Mg11Zn4InS16 [I4/mmm] by DFT-r2SCAN → unit-cell volume (Z = 2) 1123 Å³
La3Pt2Ga3 [P-62m] by DFT-r2SCAN → conventional cell volume 192.6 Å³, number of formula units Z 1, volume per atom 24.08 Å³
AlBN2 [Cm] by DFT (LDA) → unit cell volume 126.7 Å³, number of formula units Z 4
GaAlSe3 [Cc] by WC → cell volume V 549.6 Å³, number of formula units Z 4, volume per atom 27.48 Å³